First-principles data

Task: estimate the r2SCAN result for Fe2AuAl3 in P4/mmm.
Answer: net spin moment 0.00 Bohr magnetons per atom

Task: estimate the r2SCAN result for GdOF in R-3m.
Answer: net spin moment 0.00 Bohr magnetons per atom

Task: estimate the r2SCAN result for Ti₂Ni₃Sb₃ in #44.
Answer: net spin moment 0.00 Bohr magnetons per atom

Task: estimate the r2SCAN result for Sc₁₄HfAl in #38.
Answer: net spin moment 0.08 Bohr magnetons per atom